r2SCAN gives PbBaP (P4/nmm) a minimum site-exchange energy of two unlike atoms of 1.85 eV. r2SCAN gives ErPdAs (F-43m) (elements: metals) (remark: another defect is cheaper) a minimum site-exchange energy of two unlike atoms of 4.81 eV. r2SCAN gives TlLa3 (Pm-3m) a minimum site-exchange energy of two unlike atoms of 1.06 eV. LDA gives ZrZn3 (P63/mmc) (elements: metals) a minimum site-exchange energy of two unlike atoms of 2.58 eV. HSE06 predicts that wolframite-type ScTaO4 (P2/c) (elements: metals) has a minimum site-exchange energy of two unlike atoms of 1.01 eV. r2SCAN+rVV10 predicts that RhPr3Te4 (Cc) (elements: metals) (remark: another defect is cheaper) has a minimum site-exchange energy of two unlike atoms of 5.35 eV. r2SCAN predicts that cubic Laves phase Co2Hf (elements: metals) has a minimum site-exchange energy of two unlike atoms of 1.89 eV.